Calculated properties

- monoclinic cesium iron pyrophosphate (#14): r2SCAN+U Pugh's ratio B/G 1.53, longitudinal wave velocity 5.51 km s⁻¹, shear sound velocity 3.26 km s⁻¹, average elastic wave velocity vm 3.61 km s⁻¹, θ_Debye 443 K, amorphous limit of the lattice thermal conductivity 1.1 W/(m·K)